DFT results

CuY2KSe4 (No. 63) was studied in r2SCAN+rVV10, where its cell volume per atom equals 25.2 Å³/atom.